Computed values

r2SCAN+rVV10 run on VCuCl₃ in P-6c2, No. 188 finished: total magnetic moment = 0.00 μB per formula unit
r2SCAN run on OsCrBa₂O₆ in R-3m, No. 166 finished: total magnetic moment = 0.00 μB per formula unit
r2SCAN run on IrSi₂ in Fm-3m, No. 225 finished: net magnetic moment = 0.00 μB per formula unit
r2SCAN+U run on MoMn₂LiO₄ in I4/mmm, No. 139 finished: total spin moment = 0.00 μB per formula unit
r2SCAN run on SbBO₄ in Cmcm, No. 63 finished: magnetic moment = 0.00 μB/formula unit
HSE06 run on PtFeO₄ in Imm2, No. 44 finished: magnetic moment = 0.00 μB per formula unit
r2SCAN run on HfCuO₃ in P-1, No. 2 finished: net moment = 0.2 μB/formula unit
r2SCAN run on Ta₄Ti₆N₅ in Amm2, No. 38 finished: total magnetic moment per formula unit = 0.00 μB
PBE+U run on VMn₃GeO₇ in P6₃, No. 173 finished: magnetic moment = 0.00 μB/formula unit
r2SCAN+U+rVV10 run on MnSO4·4H2O in P21/c finished: magnetic moment = 0.00 μB per formula unit
r2SCAN+U run on TlGaUCl6 in P-31c finished: magnetic moment = 2.00 μB/formula unit
r2SCAN run on NpMgO₄ in Cmmm, No. 65 finished: total magnetic moment = 0.00 μB/formula unit
r2SCAN+rVV10 run on Au₂Mg in I4/mmm, No. 139 finished: net magnetic moment = 0.00 μB per formula unit
MS-B86bl run on Mn₃Ni₅ in I4/mmm, No. 139 (remark: another spin order may be lower) finished: net moment = 14.25 μB/formula unit
r2SCAN+rVV10 run on TiGd₂O₅ in Pnma, No. 62 (remark: the magnetic order is undecided) finished: total spin moment = 0.00 μB per formula unit
r2SCAN run on RuNi₇Zr₈Si₈ in Pm, No. 6 finished: magnetic moment per formula unit = 0.00 μB
r2SCAN+rVV10 run on PuNp₂Rb₃Se₆ in C2/m, No. 12 finished: total spin moment = 13.00 μB/formula unit
r2SCAN run on spinel In₂CdSe₄ in Fd-3m, No. 227 finished: total spin moment = 0.00 μB per formula unit
HSEsol run on Hg₂TlRbCl₆ in P4/mmm, No. 123 finished: total spin moment = 0.00 μB per formula unit
r2SCAN run on Cs₂GeH₃ in P3m1, No. 156 finished: total spin moment = 0.00 μB/formula unit
r2SCAN+U run on MnBa₂O₄ in I4/mmm, No. 139 finished: magnetic moment per formula unit = 0.00 μB
r2SCAN run on IrCu₆O₈ in C2/m, No. 12 (remark: the magnetic order is undecided) finished: net moment = 0.79 μB/formula unit
PBEsol run on L12 Co₃Pt finished: magnetic moment per formula unit = 5.55 μB
PBE+U run on K3CoNiO4 in Cmcm (remark: another spin order may be lower) finished: total spin moment = 2.00 μB/formula unit
r2SCAN run on Rb3La3PuO8 in R-3m finished: total spin moment = 4.00 μB per formula unit
r2SCAN run on PbMnSb₂O₈ in Cmmm, No. 65 (remark: another spin order may be lower) finished: magnetic moment = 3.47 μB/formula unit
PBE run on Mn11Fe12C6 in Fm-3m (remark: another spin order may be lower) finished: total magnetic moment = 30.19 μB/formula unit
r2SCAN+U run on FeMgO₂ in P2₁/c, No. 14 finished: total magnetic moment = 0.00 μB/formula unit
HSE06 run on Cr₂La₂O₃Te₂ in I4/mmm, No. 139 (remark: not the ground state) finished: total magnetic moment = 8.00 μB per formula unit
r2SCAN run on GaRuMo₆ in Pm-3, No. 200 finished: magnetic moment = 1.1 μB/formula unit
PBEsol run on AuNb₅Sb₂ in P-4m2, No. 115 finished: total magnetic moment per formula unit = 0.00 μB
LDA run on Co2Al3RuCu2 in I4mm (remark: another spin order may be lower) finished: magnetic moment = 0.81 μB/formula unit